DFT results

Crystal; Space group; Functional; Result
Pd7AgP2; I4/mmm; r²SCAN; "unit cell volume 306.0 Å³; number of atoms in the cell 20; volume per atom 15.30 Å³"
scheelite-type VLuO4; I41/a, No. 88; MACE-MPA-0 (machine-learned potential); "unit cell volume 280.6 Å³; number of formula units Z 4"
monoclinic Mn5K2Cl12; P2/m, No. 10; r²SCAN+U+rVV10; "unit cell volume 533.1 Å³; number of formula units Z 1"
tetragonal BaZn2SiSn; I4mm, No. 107; optPBE-vdW; unit cell volume (10 atoms) 240.1 Å³
XeTe4O4F20; P-1; r²SCAN+rVV10; unit cell volume (29 atoms) 415.0 Å³
rhombohedral MnNiF6; R-3, No. 148; r²SCAN+U; "unit cell volume (hexagonal axes, 24 atoms) 275.3 Å³; volume per atom 11.47 Å³"
orthorhombic TiSi2O6; C222, No. 21; rigid-ion Morse (force field); "unit cell volume 279.3 Å³; number of formula units Z 2"
monoclinic TiCaF5; C2/c, No. 15; r²SCAN+D3(BJ); unit cell volume (Z = 4) 413.4 Å³
trigonal Nb2Ta2CN; P3m1, No. 156; MS1; unit cell volume (Z = 1) 81.79 Å³
tetragonal MoYO4; I41/amd, No. 141; r²SCAN; "unit cell volume 342.7 Å³; number of atoms in the cell 24"
triclinic H2AlBr5; P1, No. 1; PET-OMat-S+D3(BJ) (machine-learned potential); unit cell volume (8 atoms) 219.4 Å³
tetragonal Ta2Ga2CuLa2NaO12; P42/n, No. 86; r²SCAN; unit cell volume (Z = 2) 468.0 Å³